Task: estimate the r²SCAN+rVV10 result for SrCrCl4 (I4/mcm).
Answer: net magnetization 0.0 μ_B/atom

Q: What does PBE give for tetragonal NiCoB2 (I41md, #109)?
A: The net magnetization is 0.0 μ_B/atom.

Task: estimate the HSE06 result for rhombohedral Si2O3 (R-3c, #167).
Answer: calculated direct band gap 5.69 eV, crystal density 2.22 g/cm3 and signed distance to the hull of all other phases (positive above) 125 meV per atom

Task: estimate the r2SCAN result for orthorhombic CdYbBaSb2 (Cmc21, #36).
Answer: crystal density 6.73 g/cm3, signed distance to the hull of all other phases (positive above) -27 meV per atom, cohesive energy Ec 3.09 eV/atom and electronic density of states at the Fermi level N(EF) 0.24 per eV per atom

Q: What does r²SCAN+rVV10 give for MgS (F-43m)?
A: The calculated E_gap is 4.1 eV.

Q: What does r²SCAN+rVV10 give for orthorhombic CuLiSb2S4 (Pmn21, #31)?
A: The atomic volume is 21 Å³/atom.

Q: What does r²SCAN+U give for ScW2O6 (Pc)?
A: The atomic volume is 12 Å³/atom.

Task: estimate the r²SCAN+D4 result for monoclinic S3O4Cl6 (C2, #5).
Answer: atomic volume 24 Å³/atom

Q: What does r2SCAN give for Li8U3N8 (I-4m2)?
A: The maximum local moment m_max is 0.90 Bohr magnetons and the magnetization is 0.04 T.

Task: estimate the r2SCAN result for cubic Be2IrNi (Fm-3m, #225).
Answer: crystal density 11.42 g/cm3, signed distance to the hull of all other phases (positive above) -72 meV per atom, cohesive energy Ec 5.44 eV/atom and electronic density of states at the Fermi level N(EF) 0.24 per eV per atom

Task: estimate the r2SCAN result for L12 AgPt3 (Pm-3m, #221).
Answer: heat of formation 0.0 eV/atom

Q: What does r²SCAN+rVV10 give for hexagonal LaHTe (P-6m2, #187)?
A: The shear modulus μ is 46 GPa and the Young modulus is 113 GPa.

Task: estimate the r2SCAN result for monoclinic BiK3As2 (C2, #5).
Answer: atomic volume 35 Å³/atom

Task: estimate the LDA result for trigonal PdTe2 (P-3m1, #164) (-1.5% uniaxial strain along [11-20]).
Answer: D(E) averaged from about 0.2 eV below to about 0.2 eV above EF 0.481 states/eV per atom and Fermi velocity averaged over the Fermi surface 6.694 10⁵ m/s

Task: estimate the HSE06@PBE result for SrAlGeH (P3m1) (+1% biaxial strain in the (0001) plane).
Answer: calculated E_gap 1.0 eV

Task: estimate the r2SCAN result for hexagonal NaCsO2 (P63/mmc, #194).
Answer: atomic volume 19 Å³/atom